First-principles data

r2SCAN predicts that amorphous copper-tungsten-phosphorus (57 at.% Cu, 34 at.% W and 9 at.% P) (remark: a learned potential made the glass) has a material density of 12.515 g/cm³, a mean coordination number of 12.073, an avg. bond length of 2.656 Å and a formation energy E_f of 0.222 eV/atom.
r2SCAN gives Ag3Hf3S8 in R-3m (remark: elastically unstable) a D_calc of 6.01 g/cm³.